We ran HSE06 on SnSi3 (Pmmn) (-0.75% biaxial strain in the (010) plane) and found that its lowest ω_opt(Γ) (< 0 if imaginary) is 75.83 1/cm. When InTa2Ti2 (I4/mmm, No. 139) is calculated with r2SCAN, the modulus of the tantalum nuclear quadrupole coupling e²Qq/h is 1064 MHz, the highest Ta NQR frequency is 228 MHz, the principal EFG component Vzz at the In site is -7.24 ×10²¹ V/m², the EFG asymmetry parameter η at the In site is 0.00, the modulus of the indium nuclear quadrupole coupling e²Qq/h is 135 MHz and the highest In NQR frequency is 22.5 MHz. When Nb5Ba3O14N (Pc, No. 7) (gap: own, wavelength: 589, thickness: 500) is calculated with r2SCAN with independent particles and r2SCANh's gap, at long wavelengths, the index of refraction n(λ → ∞) at the independent-particle level is 2.23 and the independent-particle birefringence Δn in the long-wavelength limit is 0.064. We ran HSE06+D3(BJ) on Mo2WS5Te (P3m1, No. 156) and found that its volume is 17.5 Å³/atom. When a Mg-site vacancy (V_Mg) in MgSrP3O2N5 (P21/c, No. 14) is calculated with r2SCAN with HSE06 band edges (remark: further charges may be stable), the photoluminescence linewidth at room temperature for recombination of a conduction-band electron with the defect in charge state -1 is 0.71 eV. When the (100) surface of SrV2O(PO4)2 (Pnma) (ending in Sr over O, half a plane of O and P) is calculated with r2SCAN+U, the Sr surface-atom displacement along the outward normal, referenced to the slab center is -0.22 Å. When a Zr atom occupying a Sc lattice site (Zr_Sc) in ScBa2O3F (I4mm, No. 107) (in the growth that favours it most) is calculated with r2SCAN with HSE06 band edges (remark: further charges may be stable), the E_f(q = +1, EF = E_VBM) is -3.62 eV. We ran r2SCAN + SOC on NpYRb2O6 (Fm-3m, No. 225) and found that its spin-splitting energy ΔE (VB) is 0.00 meV, its valence-band spin-splitting coefficient α is 0.00 eV Å, its conduction-electron spin splitting is 0.00 meV and its conduction-band spin-splitting coefficient α is 0.00 eV Å. When a F atom occupying an O lattice site (F_O) in lanthanum metaborate (C2/c, No. 15) (site 8f at 0.2 0.42 0.5, in the growth that favours it most) is calculated with r2SCAN with HSE06 band edges, the defect formation energy at mid-gap is 0.69 eV. When Zn2Mg4Ca (Cmmm, No. 65) is calculated with r2SCAN, the reflectance at 450 nm is 77 %, the reflectance at 550 nm is 73 %, the reflectance at 633 nm is 75 % and the reflectance at 650 nm is 77 %. We ran r2SCAN on ULa6O12 (R-3, No. 148) and found that its square root of the per-axis mean-square displacement (MSD) of La at 298 K is 0.070 Å, its square root of the per-axis mean-square displacement (MSD) of U at 298 K is 0.058 Å and its square root of the per-axis mean-square displacement (MSD) of O at 298 K is 0.089 Å. We ran r2SCAN on Cd2PbSeTe2 (Cm, No. 8) (-1.5% uniaxial strain along [010]) and found that its energy relative to the unstrained structure is 0.816 meV per atom and its uniaxial stress (+ tensile, − compressive) is -0.487 GPa. We ran r2SCAN on CdCuF6 (R-3, No. 148) and found that its dNN(Cu–F) is 1.83 Å and its dNN(Cd–F) is 2.20 Å. We ran r2SCAN+rVV10 on GaY4Te2Se (P2/m, No. 10) and found that its reflectance at 450 nm is 28 %, its reflectance at 550 nm is 30 %, its reflectance at 633 nm is 34 % and its reflectance at 650 nm is 35 %. We ran PBEsol on PtTbP (P-6m2, No. 187) and found that its volume is 18.5 Å³/atom. We ran r2SCAN on Pt2LaSrAs2 (P-3m1, No. 164) and found that its ρa(300 K) is 17 μΩ cm and its resistivity parallel to c at room temperature is 1000 μΩ cm. When cubic MgAl2O4(100)/spinel ZnCr2O4(100) is calculated with r2SCAN+rVV10, the shortest interatomic distance across the interface is 1.90 Å. When In2BaGe2 (P-3m1, No. 164) is calculated with r2SCAN, the bulk resistivity times mean free path along the axis where the product is largest is 184 ×10⁻¹⁶ Ω m². We ran HSE06 + SOC on electrons in SrZrF6 (Cmme) (remark: The electrons are so heavy that they may hop rather than move in bands, which the calculation assumes) and found that its peak thermoelectric power factor per relaxation time at room temperature is 8.4 ×10¹⁰ W/(m K² s), its peak thermoelectric power factor per relaxation time at 600 K is 9.7 ×10¹⁰ W/(m K² s) and its peak thermoelectric power factor per relaxation time at 900 K is 9.7 ×10¹⁰ W/(m K² s). We ran r2SCAN on a Sn atom occupying a Mg lattice site (Sn_Mg) (next to 1 Mg, 3 Ru and 12 Zn) in Zn8RuMg3 (P3m1, No. 156) (1 in 9) and found that its lattice parameter a is 5.074 Å, its c-axis length is 8.121 Å, its average of the 16 shortest interatomic distances from the doping site is 2.986 Å and its relative variation of the volume per atom is 0.890 %. We ran r2SCAN+rVV10 on BiLaLi (P63/mmc, No. 194) and found that its Drude plasma frequency is 2.62 eV, its root-mean-square Fermi velocity is 3.21 ×10⁵ m/s, its ρλ is 25.0 ×10⁻¹⁶ Ω m², its lowest Drude plasma frequency is 2.21 eV, its maximum plasma frequency is 3.30 eV and its resistivity × MFP along the best axis is 14.7 ×10⁻¹⁶ Ω m². We ran r2SCAN+rVV10 on YHIBr (R3m, No. 160) and found that its hole effective mass in the ab plane is 0.88 m0 and its mh* along c is 1.5 m0. When αII-vanadyl phosphate is calculated with HSE06, the calculated energy gap is 3.10 eV. When AlZnMgCuS4 (I-4, No. 82) is calculated with r2SCAN+D3(BJ)-ATM, the volume is 19.5 Å³/atom. We ran r2SCAN+rVV10 on C16H15NO2 (P-1, No. 2) and found that its volume is 9.2 Å³/atom. We ran r2SCAN+rVV10 on rock-salt PaN(100)/orthorhombic FeAl6(111) and found that its work of separation per unit area is 2.38 J/m², its shortest interatomic distance across the interface is 2.00 Å and its work function of PaN minus that of FeAl6 is -1.63 eV. When Hf2Co12P7 (P-6) is calculated with r2SCAN, the total DOS at the Fermi energy calculated with SOC is 0.29 per eV per atom and the E_coh with spin-orbit coupling is 5.05 eV atom⁻¹. When the (010) Zr2CuNaF11 surface (P-1, No. 2) (F termination above F and Zr, from the bulk band edges) is calculated with HSE06, the surface electron affinity is 4.69 eV. We ran r2SCAN on MnEuNH2 (P4/mmm, No. 123) and found that its L* is 68, its a* coordinate in CIELAB color space is -4, its yellowness (b*) is 4 and its C* is 6. When Al3Ru2Co (P4/mmm, No. 123) is calculated with r2SCAN (remark: The state that began with all its spins parallel has lost its moments, and lies 16 meV per spin above this order in r2SCAN, which is far less than parallel spins do in the model. So its spins don't follow the model, and none of these values can be relied on), the energy width of the spin-wave spectrum is 238 meV and the maximum spin-wave velocity is 92 km/s. When SrBaNa2B2O6 (Cm, No. 8) (+2% biaxial strain in the (100) plane) is calculated with PET-OMAD-S (machine-learned potential), the volume is 13.1 Å³/atom. We ran r2SCAN on La12Cu5Sn (Immm) and found that its mean La Bader volume is 30.3 Å3, its mean Cu Bader volume is 25.7 Å3 and its mean Sn Bader volume is 46.1 Å3.